* SiSn (Imm2): MACE-MPA-0 (machine-learned potential) volume of the unit cell (8 atoms) 231.3 Å³
* Hf2SnO6 (P-3m1): SevenNet-0 (machine-learned potential) volume of the unit cell 100.4 Å³, number of atoms in the cell 9
* wurtzite CuI: GFN1-xTB (tight binding) volume of the unit cell 118.9 Å³, number of atoms in the cell 4
* LiGaS₂ (I4̄2d): PET-OMat-S+D3(BJ) (machine-learned potential) volume of the unit cell (Z = 4) 311.7 Å³
* Tl3GaSb4 (P-43m): r²SCAN volume of the unit cell 281.3 Å³, number of atoms in the cell 8
* TiPtZn (P3̄m1): r²SCAN volume of the unit cell (6 atoms) 91.44 Å³, volume per atom 15.24 Å³
* Ge₂Se₃ (Pnma): r2SCAN+rVV10 volume of the unit cell (20 atoms) 472.9 Å³
* FrKBr2 (R-3m): AM05 volume of the unit cell (hexagonal axes) 532.1 Å³, number of formula units Z 3